r²SCAN predicts that NiSn with Cu on 4 of 10 Ni sites and Pb on 5 of 10 Sn sites (remark: it fails the test of stability) has a volume change on formation from the elements of -8.25 %, an enthalpy of formation from the elements of -0.0345 eV/atom and an E_hull (compound itself excluded from the hull) of 0.1137 eV/atom.

r2SCAN, quasi-harmonic to first order, at constant pressure, with the electrons' part, if any predicts that Ir3 Lu1 Si7 (R-3c) has a r2SCAN isobaric heat capacity at room temperature of 241 J/(mol K).

r2SCAN+rVV10 predicts that BaYS2 (R-3m) has an E_hull of 7 meV atom⁻¹, a cohesive energy E_c of 5.55 eV atom⁻¹, a DOS(E_F) of 0.36 per eV per atom, a bare Sommerfeld coefficient of 3.44 mJ/(mol K²) and a density ρ of 4.71 g/cc.

r²SCAN predicts that Ni8 Pt2 Sb1 (C2/m) has an E_hull of 55 meV atom⁻¹, a cohesive energy E_c of 4.71 eV atom⁻¹, a DOS(E_F) of 1.17 per eV per atom, a bare Sommerfeld coefficient of 30.4 mJ/(mol K²), a density ρ of 12.13 g/cc and a formation enthalpy with spin-orbit coupling of -0.064 eV atom⁻¹.

PBEsol+DMFT gives Cd1 Pt1 Rh2 (Cmmm) an electronic specific heat coefficient of 12.164 mJ/(mol K²).

r²SCAN predicts that In1 Pd7 Se2 (I4/mmm) has an E_hull of 58 meV atom⁻¹, a cohesive energy E_c of 3.93 eV atom⁻¹, a DOS(E_F) of 0.57 per eV per atom, a bare Sommerfeld coefficient of 13.4 mJ/(mol K²) and a density ρ of 9.98 g/cc.

PBEsol+DMFT predicts that niobium(IV) carbide (NbC) (Amm2) has an electronic specific heat coefficient of 4.354 mJ/(mol K²). When NbC (Fm-3m) is measured, the Sommerfeld coefficient is 2.84 mJ/(mol K²) (nearly stoichiometric composition).

r²SCAN predicts that Ag4 Pt3 (C2/m) has an E_hull of 30 meV atom⁻¹, a cohesive energy E_c of 4.12 eV atom⁻¹, a DOS(E_F) of 0.41 per eV per atom, a bare Sommerfeld coefficient of 6.79 mJ/(mol K²), a density ρ of 14.82 g/cc and a formation enthalpy with spin-orbit coupling of -0.028 eV atom⁻¹.

PBEsol+DMFT predicts that Ga2 Hf1 Ti2 (P4/mbm) has an electronic specific heat coefficient of 14.815 mJ/(mol K²).

r²SCAN gives Mg3 Pd4 Sc2 (P-3m1) an E_hull of 40 meV atom⁻¹, a cohesive energy E_c of 4.00 eV atom⁻¹, a DOS(E_F) of 0.54 per eV per atom, a bare Sommerfeld coefficient of 11.43 mJ/(mol K²) and a density ρ of 6.27 g/cc.

r²SCAN gives Pd2 Si2 Y1 (I4/mmm) a specific heat (300 K) of 0.330 J/g·K and an electronic contribution to the heat capacity of 1.5 J/(mol K).

PBEsol+DMFT gives Co1 Ir8 (I4/mmm) an electronic specific heat coefficient of 22.923 mJ/(mol K²).

r2SCAN+U predicts that B4 Cr3 O12 Sr1 (R32) has an E_hull of 56 meV atom⁻¹, a DOS(E_F) of 0.29 per eV per atom, a bare Sommerfeld coefficient of 13.8 mJ/(mol K²) and a density ρ of 4.03 g/cc.

r²SCAN predicts that SrZnOS (P63mc) has an isochoric molar heat capacity at 50 K of 23.6 J/(mol K), an isochoric molar heat capacity at 100 K of 51.2 J/(mol K), an isochoric molar heat capacity at 200 K of 78.0 J/(mol K), an isochoric molar heat capacity at 298 K of 88.0 J/(mol K), an isochoric molar heat capacity at 600 K of 96.4 J/(mol K) and an isochoric molar heat capacity at 1000 K of 98.4 J/(mol K).

PBEsol+DMFT gives Mo1 S6 V2 (P-6m2) an electronic specific heat coefficient of 24.093 mJ/(mol K²).

r²SCAN predicts that Ca2Ag3AlGe4 (P-4m2) has an E_hull of 71 meV atom⁻¹, a cohesive energy E_c of 3.49 eV atom⁻¹, a DOS(E_F) of 0.22 per eV per atom, a bare Sommerfeld coefficient of 5.2 mJ/(mol K²) and a density ρ of 5.90 g/cc.

PBEsol+DMFT predicts that Fe4 Ga5 Rh1 (P4/mmm) has an electronic specific heat coefficient of 52.05 mJ/(mol K²).

PBEsol+DMFT predicts that W2MoC2Si (Amm2) has an electronic specific heat coefficient of 6.540 mJ/(mol K²).

PBEsol+DMFT predicts that S2 Se3 Te1 V3 (Cm) has an electronic specific heat coefficient of 45.369 mJ/(mol K²).

r2SCAN+rVV10 gives Cr1 Sb1 Te4 (C2/m) an E_hull of 41 meV atom⁻¹, a cohesive energy E_c of 2.96 eV atom⁻¹, a DOS(E_F) of 0.50 per eV per atom, a bare Sommerfeld coefficient of 7.14 mJ/(mol K²), a density ρ of 6.56 g/cc and a formation enthalpy with spin-orbit coupling of -0.207 eV atom⁻¹.

r²SCAN predicts that MAX-phase chromium aluminum carbide (Cr2AlC) has a S_vib at 50 K of 1.2 J/(mol K), a S_vib at 100 K of 10.8 J/(mol K), a S_vib at 200 K of 41.2 J/(mol K), a S_vib at 298 K of 68.8 J/(mol K), a S_vib at 600 K of 128.8 J/(mol K) and a S_vib at 1000 K of 177.6 J/(mol K).

r²SCAN predicts that Bi2 Br1 O4 Y1 (P4/mmm) has an isochoric molar heat capacity at 50 K of 49.6 J/(mol K), an isochoric molar heat capacity at 100 K of 93.6 J/(mol K), an isochoric molar heat capacity at 200 K of 146.4 J/(mol K), an isochoric molar heat capacity at 298 K of 170.4 J/(mol K), an isochoric molar heat capacity at 600 K of 191.2 J/(mol K) and an isochoric molar heat capacity at 1000 K of 196.8 J/(mol K).

PBEsol+DMFT gives TiNi8 (I4/mmm) an electronic specific heat coefficient of 65.034 mJ/(mol K²).

r2SCAN+U gives MgMo2O5 (Cmcm) a S_vib at 50 K of 6.4 J/(mol K), a S_vib at 100 K of 29.6 J/(mol K), a S_vib at 200 K of 88.8 J/(mol K), a S_vib at 298 K of 142.4 J/(mol K), a S_vib at 600 K of 260.8 J/(mol K) and a S_vib at 1000 K of 357.6 J/(mol K).

r2SCAN+rVV10 gives Au1 Ba8 Pt3 (R-3m) an E_hull of 7 meV atom⁻¹, a cohesive energy E_c of 3.96 eV atom⁻¹, a DOS(E_F) of 0.69 per eV per atom, a bare Sommerfeld coefficient of 19.4 mJ/(mol K²), a density ρ of 5.73 g/cc and a formation enthalpy with spin-orbit coupling of -0.595 eV atom⁻¹.

r²SCAN gives Ni1 P1 Zr1 (P63/mmc) an E_hull of 0.0 meV atom⁻¹, a cohesive energy E_c of 5.83 eV atom⁻¹, a DOS(E_F) of 0.56 per eV per atom, a bare Sommerfeld coefficient of 3.96 mJ/(mol K²) and a density ρ of 6.80 g/cc.

r2SCAN+U gives double perovskite Ba2NiMoO6 (Fm-3m) an isochoric molar heat capacity at 50 K of 36 J/(mol K), an isochoric molar heat capacity at 100 K of 94 J/(mol K), an isochoric molar heat capacity at 200 K of 167 J/(mol K), an isochoric molar heat capacity at 298 K of 201 J/(mol K), an isochoric molar heat capacity at 600 K of 235 J/(mol K) and an isochoric molar heat capacity at 1000 K of 244 J/(mol K).

PBEsol+DMFT gives Ir3 Ru1 (Pm-3m) an electronic specific heat coefficient of 8.492 mJ/(mol K²).

r²SCAN gives Ti2MnAl3 (P63/mmc) an E_hull of 29 meV atom⁻¹, a cohesive energy E_c of 4.28 eV atom⁻¹, a DOS(E_F) of 0.42 per eV per atom, a bare Sommerfeld coefficient of 5.88 mJ/(mol K²) and a density ρ of 4.11 g/cc.

r²SCAN predicts that C4 Mg1 Sc8 (C2/m) has an E_hull of 35 meV atom⁻¹, a cohesive energy E_c of 5.46 eV atom⁻¹, a DOS(E_F) of 0.58 per eV per atom, a bare Sommerfeld coefficient of 17.9 mJ/(mol K²) and a density ρ of 3.11 g/cc.

r²SCAN gives Ba5 Er8 O21 Zn4 (I4/m) an isochoric molar heat capacity at 50 K of 171 J/(mol K), an isochoric molar heat capacity at 100 K of 403 J/(mol K), an isochoric molar heat capacity at 200 K of 680 J/(mol K), an isochoric molar heat capacity at 298 K of 798 J/(mol K), an isochoric molar heat capacity at 600 K of 904 J/(mol K) and an isochoric molar heat capacity at 1000 K of 931 J/(mol K).

r²SCAN predicts that Sc2Cu4ZnGa3 (P-4m2) has an E_hull of 81 meV atom⁻¹, a cohesive energy E_c of 3.69 eV atom⁻¹, a DOS(E_F) of 0.57 per eV per atom, a bare Sommerfeld coefficient of 13.6 mJ/(mol K²) and a density ρ of 6.61 g/cc.